Computed values

Formula, Space group, Method, Remark, Total magnetic moment per formula unit [μB]
RuVCoGa, F-43m, r2SCAN-L, other calculations of this phase find no net moment, 1.00
CoAuIn2, #65, DFT (LDA), doubtful, 0.44
Sc2PtAl3, #194, DFT (r2SCAN), -, 1.03
AlVO2Se2, #65, DFT-PBEsol, another spin order may be lower, 1.32
CaSiN2 (calcium silicon nitride), #122, r2SCAN+rVV10, -, 0.00
Cs7BaPd4I24, #42, HSEsol, -, 1.00
NaBa2LaSi2O8, #164, hybrid DFT (HSE06), -, 0.00
Ti2Nb3Pt3B, P63/mcm, DFT (r2SCAN), -, 0.00
ScFe6Ge4, R-3m, DFT (r2SCAN), -, 0.00
Ba3Sr4Ca2Mg6Cu6P12, #147, hybrid DFT (HSE06), -, 0.00
Gd2Ir3Si5, Ibam, PBE+U, -, 0.00
Pb2BiSbO6, #146, r2SCAN+rVV10, -, 0.00
CsLaO2, #164, r2SCAN+rVV10, -, 0.00
(H3O)Br·H2O, #2, r2SCAN+rVV10, -, 0.00
Mg3TeS2, Cc, r2SCAN+rVV10, -, 0.00
AgSbTe, #62, r2SCAN+rVV10, -, 0.00
MoFeCo3Cu3, P-4m2, DFT (LDA), another spin order may be lower, 4.06
FeOCl-type zirconium nitride iodide, -, r2SCAN+rVV10, -, 0.00
Cd15Zn16AlPTe31, #1, HSEsol, -, 0.00
CoHf2Se6, #12, r2SCAN+rVV10, -, 0.00
Li14Mg2Si3, #160, DFT-PBE, -, 0.00
Cu3Hg2Ga3Te8, #81, r2SCAN+rVV10, -, 0.00
Sn(SO4)I2, #129, r2SCAN+rVV10, -, 0.00
V3FeMn2Ge2N2, #42, DFT (r2SCAN), another spin order may be lower, 6.38
Cu2SO4 (copper(I) sulfate), #70, r2SCAN+rVV10, -, 0.00
NbMoBe4, #164, DFT (r2SCAN), -, 0.00
Mg2Si2AsP3, #5, DFT (r2SCAN), -, 0.00
Ti2MnSe3S3, Cm, DFT (r2SCAN), another spin order may be lower, 3.02
Li3ScCl6, #5, DFT (r2SCAN), -, 0.00
Y2MgCS2, #164, hybrid DFT (HSE06), -, 0.00
Tb2MgPd2, #127, BEEF-vdW, 4f moments left out, 0.00
Nb3Ge5, #144, DFT (r2SCAN), -, 0.00